{"formula": "AlF6KNi", "sg": "P312", "xc": "r2SCAN+rVV10", "volume of the unit cell [Å³]": 126.3, "number of atoms in the cell": 9}
{"formula": "SSeZr", "sg": "P3m1", "xc": "r2SCAN+D4", "unit cell volume (Z = 1) [Å³]": 73.89}
{"formula": "AgCuO6V2", "sg": "Immm", "xc": "PBEsol", "unit cell volume [Å³]": 387.7, "number of formula units Z": 4}
{"formula": "Pd3Zn", "sg": "P63/mmc", "xc": "r2SCAN", "conventional cell volume [Å³]": 116.5, "number of formula units Z": 2, "volume per atom [Å³]": 14.57}
{"formula": "InAlN2", "sg": "P3m1", "xc": "SevenNet-l3i5 (machine-learned potential)", "unit-cell volume [Å³]": 212.0, "number of formula units Z": 4}
{"formula": "Cd2AsCl", "sg": "R3m", "xc": "SevenNet-l3i5+D3(BJ) (machine-learned potential)", "cell volume V (hexagonal axes) [Å³]": 348.7, "number of formula units Z": 3}
{"formula": "InNi3Sn3", "sg": "Cm", "xc": "r2SCAN", "unit cell volume (14 atoms) [Å³]": 248.0}
{"formula": "ZrSi2-type HfSi2", "xc": "PBEsol", "cell volume V (Z = 4) [Å³]": 190.9}
{"formula": "BaMgSn", "sg": "P63/mmc", "xc": "r2SCAN", "volume of the conventional unit cell (6 atoms) [Å³]": 210.1}
{"formula": "CsF3", "sg": "R-3m", "xc": "PET-MAD-S 1.6 (machine-learned potential)", "cell volume (hexagonal axes) [Å³]": 230.9, "number of formula units Z": 3}
{"formula": "BaI8Rb6", "sg": "Fm-3m", "xc": "r2SCAN", "volume of the unit cell (60 atoms) [Å³]": 3250}
{"formula": "AlCu4", "sg": "Cmmm", "xc": "PBEsol", "cell volume (Z = 2) [Å³]": 133.8, "volume per atom [Å³]": 13.38}
{"formula": "Ag2NpS6Y2", "sg": "C2/m", "xc": "r2SCAN", "cell volume (Z = 2) [Å³]": 534.8, "volume per atom [Å³]": 24.31}
{"formula": "BaSrAlGe", "sg": "Amm2", "xc": "PBEsol", "conventional cell volume [Å³]": 257.0, "number of formula units Z": 2}
{"formula": "Pd5SZn", "sg": "P4/mmm", "xc": "r2SCAN", "unit cell volume [Å³]": 104.3, "number of formula units Z": 1, "volume per atom [Å³]": 14.90}
{"formula": "AgScSnO4", "sg": "I-4", "xc": "rVV10", "volume of the unit cell (14 atoms) [Å³]": 256.7}